Simulation summary

crystal & space group & functional & result \\
\hline
ScSi2 & C2/m & DFT-r2SCAN & Sc 3d projected DOS at the Fermi level (states/eV per Sc atom) 0.46; Si 3p projected DOS at the Fermi level (states/eV per Si atom) 0.10 \\
MgHg4Se5 & I-4m2 & r2SCAN+rVV10 & Hg 5d projected DOS at the Fermi level (states/eV per Hg atom) 0.001; Se 4p projected DOS at the Fermi level (states/eV per Se atom) 0.004 \\
Sr2Rh3IrGa4 & P-4m2 & DFT-r2SCAN & Sr 4d projected DOS at the Fermi level (states/eV per Sr atom) 0.23; Rh 4d projected DOS at the Fermi level (states/eV per Rh atom) 0.38; Ir 5d projected DOS at the Fermi level (states/eV per Ir atom) 0.29; Ga 4s projected DOS at the Fermi level (states/eV per Ga atom) 0.056; Ga 4p projected DOS at the Fermi level (states/eV per Ga atom) 0.35 \\
Ag₁₄AuZn & #38 & DFT-r2SCAN & Ag 4d projected DOS at the Fermi level (states/eV per Ag atom) 0.038; Au 5d projected DOS at the Fermi level (states/eV per Au atom) 0.073; Zn 3d projected DOS at the Fermi level (states/eV per Zn atom) 0.004 \\
Ti₄MoNi₃ & #47 & DFT-r2SCAN & Ti 3d projected DOS at the Fermi level (states/eV per Ti atom) 1.05; Mo 4d projected DOS at the Fermi level (states/eV per Mo atom) 0.30; Ni 3d projected DOS at the Fermi level (states/eV per Ni atom) 0.65 \\
LiCu6Al & P-6m2 & DFT-r2SCAN & Cu 3d projected DOS at the Fermi level (states/eV per Cu atom) 0.083; Al 3p projected DOS at the Fermi level (states/eV per Al atom) 0.42 \\
rutile-type RuO₂ & - & DFT-r2SCAN & Ru 4d projected DOS at the Fermi level (states/eV per Ru atom) 0.79; O 2p projected DOS at the Fermi level (states/eV per O atom) 0.16 \\
Y₂ScIr₂ & #12 & DFT-r2SCAN & Y 4d projected DOS at the Fermi level (states/eV per Y atom) 0.55; Sc 3d projected DOS at the Fermi level (states/eV per Sc atom) 0.39; Ir 5d projected DOS at the Fermi level (states/eV per Ir atom) 0.21 \\
La₅RuIn₂ & #55 & DFT-r2SCAN & La 5d projected DOS at the Fermi level (states/eV per La atom) 0.91; La 4f projected DOS at the Fermi level (states/eV per La atom) 0.082; Ru 4d projected DOS at the Fermi level (states/eV per Ru atom) 0.29; In 5s projected DOS at the Fermi level (states/eV per In atom) 0.011; In 5p projected DOS at the Fermi level (states/eV per In atom) 0.65 \\
Sr2Pt3Ga5 & Ibam & DFT-r2SCAN & Sr 4d projected DOS at the Fermi level (states/eV per Sr atom) 0.35; Pt 5d projected DOS at the Fermi level (states/eV per Pt atom) 0.21; Ga 4s projected DOS at the Fermi level (states/eV per Ga atom) 0.047; Ga 4p projected DOS at the Fermi level (states/eV per Ga atom) 0.33 \\
ZrRh₂ & #12 & DFT-r2SCAN & Zr 4d projected DOS at the Fermi level (states/eV per Zr atom) 0.43; Rh 4d projected DOS at the Fermi level (states/eV per Rh atom) 0.74 \\
Ag₇PbF₁₂ & #8 & DFT-r2SCAN & Ag 4d projected DOS at the Fermi level (states/eV per Ag atom) 0.44; Pb 6s projected DOS at the Fermi level (states/eV per Pb atom) 0.002; Pb 6p projected DOS at the Fermi level (states/eV per Pb atom) 0.017; F 2p projected DOS at the Fermi level (states/eV per F atom) 0.12 \\